When Mg4Zn3O7 [Cmmm] is calculated with DFT-r2SCAN, the total spin moment is 0.00 μB/formula unit.
We ran DFT-HSE06 on Ba2AuNbO6 [I4/m] and found that its total spin moment is 0.00 μB/formula unit.
When GdLaPd4 [F-43m] is calculated with DFT-PBEsol (remark: another spin order may be lower), the total spin moment is 7.00 μB/formula unit.
When PuO [R-3m] is calculated with rVV10+U, the total spin moment is 0.00 μB/formula unit.